First-principles data

When tetragonal FGeH₅Rb₂ [I4mm] is calculated with PET-MAD-S 1.6 (machine-learned potential), the elastic constant C44 is 8.08 GPa, the Poisson's ratio (Hill average) is 0.287, the longitudinal speed of sound in a polycrystal is 3.020 km/s, the transverse speed of sound in a polycrystal is 1.651 km/s and the elastic Debye temperature is 216.4 K.
We ran r2SCAN on cubic BiIrTi [F4̄3m] and found that its elastic constant C44 is 50.54 GPa, its Poisson's ratio (Hill average) is 0.346, its longitudinal speed of sound in a polycrystal is 4.279 km/s, its transverse speed of sound in a polycrystal is 2.076 km/s and its elastic Debye temperature is 253.5 K.
We ran PBEsol on trigonal ordered Hg₀.₂₅Cd₀.₇₅S₀.₅Te₀.₅ [P3m1] and found that its elastic constant C44 is 11.57 GPa, its Poisson's ratio (Hill average) is 0.369, its longitudinal speed of sound in a polycrystal is 3.330 km/s, its transverse speed of sound in a polycrystal is 1.519 km/s and its elastic Debye temperature is 165.1 K.
We ran r2SCAN on cubic GaPd₃ [Pm3̄m] and found that its elastic constant C44 is 72.33 GPa, its Poisson's ratio (Hill average) is 0.381, its longitudinal speed of sound in a polycrystal is 4.674 km/s, its transverse speed of sound in a polycrystal is 2.049 km/s and its elastic Debye temperature is 281.1 K.
We ran PET-OMat-S (machine-learned potential) on rhombohedral Pd₄Pt₃ [R3] (at the lattice parameters of Pt₃Ni₄) and found that its elastic constant C44 is 80.54 GPa, its Poisson's ratio (Hill average) is 0.397, its longitudinal speed of sound in a polycrystal is 5.614 km/s, its transverse speed of sound in a polycrystal is 2.321 km/s and its elastic Debye temperature is 332.1 K.
When tetragonal Cu₂Ga₅Ti [I4/mmm] is calculated with PET-OMat-S (machine-learned potential), the elastic constant C44 is 31.32 GPa, the Poisson's ratio (Hill average) is 0.342, the longitudinal speed of sound in a polycrystal is 4.337 km/s, the transverse speed of sound in a polycrystal is 2.125 km/s and the elastic Debye temperature is 289.1 K.
When rhombohedral AsBN₄Si [R3] is calculated with PET-OMat-S (machine-learned potential), the elastic constant C44 is 33.56 GPa, the Poisson's ratio (Hill average) is 0.316, the longitudinal speed of sound in a polycrystal is 9.593 km/s, the transverse speed of sound in a polycrystal is 4.980 km/s and the elastic Debye temperature is 701.3 K.
We ran HSEsol on cubic CoCuTiZn [F4̄3m] and found that its elastic constant C44 is 128.0 GPa, its largest spin moment on one atom is 1.851 μB, its Poisson's ratio (Hill average) is 0.270, its longitudinal speed of sound in a polycrystal is 5.791 km/s, its transverse speed of sound in a polycrystal is 3.251 km/s and its elastic Debye temperature is 460.1 K.
We ran PET-OMAD-S (machine-learned potential) on rhombohedral KPb₃ [R3̄m] and found that its elastic constant C44 is 10.38 GPa, its Poisson's ratio (Hill average) is 0.285, its longitudinal speed of sound in a polycrystal is 1.864 km/s, its transverse speed of sound in a polycrystal is 1.022 km/s and its elastic Debye temperature is 106.7 K.
When tetragonal ordered Mg₀.₂Hg₀.₄Zn₀.₄Te [I4̄m2] is calculated with PET-MAD-S 1.6 (machine-learned potential), the elastic constant C44 is 22.54 GPa, the Poisson's ratio (Hill average) is 0.328, the longitudinal speed of sound in a polycrystal is 3.192 km/s, the transverse speed of sound in a polycrystal is 1.615 km/s and the elastic Debye temperature is 169.4 K.
When trigonal C₃Hf₄TaV [P3m1] is calculated with PET-OMat-S (machine-learned potential), the elastic constant C44 is 40.18 GPa, the Poisson's ratio (Hill average) is 0.307, the longitudinal speed of sound in a polycrystal is 4.561 km/s, the transverse speed of sound in a polycrystal is 2.407 km/s and the elastic Debye temperature is 324.5 K.
We ran PET-OMat-S (machine-learned potential) on tetragonal C₂FeZr [P4/nmm] and found that its elastic constant C44 is 73.10 GPa, its Poisson's ratio (Hill average) is 0.298, its longitudinal speed of sound in a polycrystal is 7.440 km/s, its transverse speed of sound in a polycrystal is 3.993 km/s and its elastic Debye temperature is 612.1 K.
When trigonal GeSnTaZr [P3m1] is calculated with PET-MAD-S 1.6 (machine-learned potential), the elastic constant C44 is 124.0 GPa, the Poisson's ratio (Hill average) is 0.314, the longitudinal speed of sound in a polycrystal is 4.542 km/s, the transverse speed of sound in a polycrystal is 2.364 km/s and the elastic Debye temperature is 285.7 K.
When rhombohedral ordered Mg₀.₂₅Cd₀.₇₅S₀.₅Se₀.₅ [R3m] is calculated with PET-OMat-S (machine-learned potential), the elastic constant C44 is 14.55 GPa, the Poisson's ratio (Hill average) is 0.347, the longitudinal speed of sound in a polycrystal is 3.983 km/s, the transverse speed of sound in a polycrystal is 1.925 km/s and the elastic Debye temperature is 214.2 K.